Simulation summary

half-Heusler MnIrSn / r2SCAN+D4 (remark: in its own antiferromagnetic order) / magnetic moment per formula unit 0.00 μB
TiVPtSe6 [Cm] / MS-B86bl (remark: another spin order may be lower) / net magnetic moment 1.06 μB per formula unit
EuMnSbF [Pmmn] / N12 / total spin moment 0.00 μB per formula unit
LiCa₃CoO₆ [R3̄c] / r²SCAN / net moment 2.00 μB/formula unit
ZnGe4Te5 [P3m1] / r2SCAN+rVV10 / M_tot per f.u. 0.00 μB
ZrTiBr₃Cl₃ [P31m] / PBE+D3(BJ) / M_tot per f.u. 0.33 μB
PdPt₂Ni₈ [C2/m] / GGA-PBEsol (remark: another spin order may be lower) / magnetic moment 6.35 μB/formula unit
CsPbBr3 [P63/mmc] / r2SCAN+rVV10 / magnetic moment per formula unit 0.00 μB
CeB₄ [P4/mbm] / r2SCAN+rVV10 / total spin moment 0.17 μB per formula unit
LuFe₄Al₈ [I4/mmm] / r²SCAN / total magnetic moment per formula unit 6.82 μB
MgPdAl [P6̄2m] / r²SCAN / magnetic moment per formula unit 0.00 μB
YReSi [P6̄2m] / r²SCAN / total magnetic moment per formula unit 0.64 μB
Na2Ca2ReO6 [C2/m] / r²SCAN / total magnetic moment 0.00 μB per formula unit
Cu₂MoO₅ [C2/m] / r2SCAN+rVV10 (remark: the magnetic order is undecided) / net moment per formula unit 1.00 μB
YMnIrGe₂ [F222] / r2SCAN+rVV10 (remark: another spin order may be lower) / magnetic moment per formula unit 3.51 μB
Fe₃GaC [R3̄m] / r²SCAN / net moment per formula unit 0.00 μB
Sc₃TaFe₈ [P3m1] / r²SCAN / total magnetization 14.27 μB per formula unit
CoNi2Bi2S2 [C2/m] / r²SCAN / total magnetic moment 0.00 μB/formula unit
CsFe₃Ti₃F₂₂ [P1] / r2SCAN+U (remark: the magnetic order is undecided) / magnetic moment 5.00 μB/formula unit
Fr₂YbAgBr₆ [Fm3̄m] / r2SCAN+rVV10 / net magnetic moment 0.00 μB per formula unit
Mg₃ZnO₄ [Pm3̄m] / r2SCAN+rVV10 / net moment per formula unit 0.00 μB
Cd₂SnSiAs₄ [I4̄] / HSEsol / M_tot per f.u. 0.00 μB
Na2Mn3Ge5O14 [P-1] / PBE+U (remark: another spin order may be lower) / magnetic moment 4.99 μB per formula unit
Re₇Tc₂ [R3̄m] / r²SCAN / total magnetic moment 0.00 μB per formula unit